DFT results

HgGeN₂ (No. 33) | r²SCAN | incompressibility: 157 GPa
Na(H₃PO₄)(HSO₄) (No. 4), electrons as charge carriers | HSE06 + SOC | Seebeck coefficient at 300 K and a carrier concentration of 1e+18 cm⁻³: -410 uV/K | Seebeck coefficient at 300 K and a carrier concentration of 1e+19 cm⁻³: -219 uV/K | Seebeck coefficient at 300 K and a carrier concentration of 1e+20 cm⁻³: -71 uV/K
YOsO4 (P21) | r²SCAN | E(lowest collinear) − E(noncollinear): 0.0 meV per magnetic atom | noncollinear stabilization energy with the crystal structure held fixed: 0.0 meV per magnetic atom | energy lowering from the most stable planar or collinear to a non-coplanar spin structure: 0.0 meV per magnetic atom | E(trial's own order) − E(lowest order found, collinear or not): 0.0 meV per magnetic atom | net magnetic moment per magnetic atom with unconstrained spin directions: 0.00 μB | magnetisation with non-collinear order allowed: 0.00 T
Sc₃RhAg₂ (No. 65) | r²SCAN | reflectance (λ = 450 nm): 31 % | reflectance (λ = 550 nm): 36 % | reflectance (λ = 633 nm): 49 % | reflectance (λ = 650 nm): 51 %
SrPdCuSb₂ (No. 129) | r²SCAN | orbital-resolved DOS at EF for Sr 4d (eV⁻¹ per Sr atom): 0.29 | orbital-resolved DOS at EF for Pd 4d (eV⁻¹ per Pd atom): 0.36 | orbital-resolved DOS at EF for Cu 3d (eV⁻¹ per Cu atom): 0.11 | orbital-resolved DOS at EF for Sb 5s (eV⁻¹ per Sb atom): 0.043 | orbital-resolved DOS at EF for Sb 5p (eV⁻¹ per Sb atom): 0.45
WMo₂ (No. 2), +3% biaxial strain in the (010) plane | PET-MAD-S 1.6 (machine-learned potential) | lowest ω_opt(Γ) (< 0 if imaginary): 99.62 1/cm
Ni₃Sn (No. 225) | optB88-vdW | electronic DOS in a window of about ±0.2 eV centered on the Fermi energy: 0.712 states/eV per atom | mean Fermi velocity ⟨vF⟩: 4.640 10⁵ m/s
beta-WB (Cmcm), +1.2% uniaxial strain along [010] | GGA-PBEsol | lowest ω_opt(Γ) (< 0 if imaginary): 147.0 1/cm
ZrPdAg(112̄0) surface (No. 194), 7.1 Å film | GGA-PBEsol | workfunction: 4.02 eV
Sr₃IrO₆ (No. 206) | r2SCAN+rVV10 | calculated band-gap energy: 1.01 eV
InGa₂Sn₂ (No. 127) | r²SCAN | density of states at the Fermi level with spin-orbit coupling: 0.51 per eV per atom
Ca₂BiSb (No. 160) | r2SCAN+rVV10 | density of electronic states at εF: 0.090 per eV per atom
Li3Mn3Ti2O10 (P-1) | HSE | max. abs. magnetic moment per Mn atom (within atomic spheres): 3.35 μB
LiBaGaP₂ (No. 12) | PET-OMat-S (machine-learned potential) (remark: without LO-TO splitting) | highest phonon wavenumber at q = 0 (without LO–TO splitting): 446 1/cm
La2Pt6Si (C2/m) | r²SCAN | orbital-resolved DOS at EF for La 5d (eV⁻¹ per La atom): 0.32 | orbital-resolved DOS at EF for La 4f (eV⁻¹ per La atom): 0.044 | orbital-resolved DOS at EF for Pt 5d (eV⁻¹ per Pt atom): 0.21 | orbital-resolved DOS at EF for Si 3p (eV⁻¹ per Si atom): 0.36
La₂IrAl₈ (No. 123) | r²SCAN | orbital-resolved DOS at EF for La 5d (eV⁻¹ per La atom): 0.42 | orbital-resolved DOS at EF for La 4f (eV⁻¹ per La atom): 0.091 | orbital-resolved DOS at EF for Ir 5d (eV⁻¹ per Ir atom): 0.22 | orbital-resolved DOS at EF for Al 3p (eV⁻¹ per Al atom): 0.20